DFT results

[PBEsol barriers and modes in the five-frequency model] Cu in the Rh matrix at 770 °C: log10 of the solute's D in cm²/s = -20.46